Calculated properties

Within PBEsol, Ga3AlSb2PN (Pm) is found to have a volume of the unit cell of 164.8 Å³, a number of atoms in the cell of 8 and a volume per atom of 20.59 Å³. Within r2SCAN+rVV10, Rb₂Se (Pnma) is found to have a volume of the unit cell (12 atoms) of 452.6 Å³ and a volume per atom of 37.72 Å³. Within HSE06, Be₄ZnCdSe₆ (P1) is found to have a volume of the unit cell of 235.6 Å³ and a number of formula units Z of 1. Ba2Sb (Fm-3m) was studied in r2SCAN+rVV10, where its volume of the unit cell (12 atoms) equals 551.4 Å³. LaPtPO (I4/mmm) was studied in r2SCAN+rVV10, where its volume of the unit cell (Z = 4) equals 277.9 Å³. Within SevenNet-l3i5 (machine-learned potential), wurtzite ZnO is found to have a volume of the unit cell of 49.67 Å³, a number of formula units Z of 2 and a volume per atom of 12.42 Å³. Ti₆RuTeSe (P6̄) was studied in HSE06, where its volume of the unit cell equals 149.4 Å³, its number of formula units Z equals 1 and its volume per atom equals 16.60 Å³. Within PET-MAD-S 1.6 (machine-learned potential), ordered AlSb₀.₂₅As₀.₇₅ (P4̄3m) is found to have a volume of the unit cell (8 atoms) of 196.1 Å³ and a volume per atom of 24.52 Å³.